Calculated properties

monoclinic Al2 Ga4 In1 P4 Sb3 [Cm, No. 8] by HSE06 hybrid DFT → volumetric mass density 4.546 g/cm3, average nearest-neighbour interatomic distance 2.443 Å, cell length a 13.67 Å, b-axis lattice constant 4.097 Å, c lattice constant 12.27 Å, conventional-cell β 95.47 degrees